Computed values

ZrGeTe4 (Cmc2_1) by B3LYP (remark: it relaxed far from the starting structure) -> formation enthalpy -0.59 eV per atom
PbCd4Se5 (Imm2) by WC (remark: doubtful: it includes the strain energy of another functional's geometry) -> formation enthalpy -0.48 eV per atom
Cs2Si2Se5 (C2/c) by r²SCAN+rVV10 -> formation enthalpy -1.00 eV per atom
ordered Rb0.75Na0.25Br (Cmmm) by r²SCAN+rVV10 -> formation enthalpy -1.90 eV per atom